Simulation summary

According to r2SCAN+rVV10, InBi4 in C2/m has a stiffness matrix element C55 of 7.1 GPa, a stiffness matrix element C66 of 6.0 GPa and a stiffness matrix element C35 of -2.8 GPa.